Calculated properties

indium vanadium oxide (InVO4) (No. 88)
functional: r2SCAN
cell volume V: 262.6 Å³
number of formula units Z: 4

GeMg2O6Sn (No. 146)
functional: SevenNet-0 (machine-learned potential)
cell volume V (hexagonal axes, 30 atoms): 327.0 Å³
volume per atom: 10.90 Å³

strontium calcium telluride (SrCaTe4) (No. 125)
functional: HSE06
cell volume V: 397.1 Å³
number of formula units Z: 2
volume per atom: 33.09 Å³

ClSeTl3 (No. 161)
functional: r²SCAN+rVV10
cell volume V (hexagonal axes, Z = 6): 1009 Å³

Sr4CdO5 (R-3m)
functional: r2SCAN
cell volume V (hexagonal axes, 30 atoms): 486.0 Å³

HfTiO4 (P-4m2)
functional: PET-OMat-S (machine-learned potential)
cell volume V (6 atoms): 64.28 Å³
volume per atom: 10.71 Å³

intermetallic AgPd2Sn (No. 216)
functional: PBEsol
cell volume V: 262.3 Å³
number of formula units Z: 4

intermetallic Ba2CuIn7 (No. 115)
functional: r2SCAN
cell volume V: 286.1 Å³
number of formula units Z: 1

tungsten oxide (WO3) (No. 221)
functional: WC
cell volume V (4 atoms): 55.07 Å³

LiSTeY (No. 166)
functional: vdW-DF2
cell volume V (hexagonal axes, 24 atoms): 644.5 Å³
volume per atom: 26.85 Å³

Ag3Al4 (I4/mmm)
functional: r2SCAN
cell volume V (Z = 2): 229.9 Å³

YBiS (P4/nmm)
functional: PET-OMat-S (machine-learned potential)
cell volume V (Z = 2): 155.3 Å³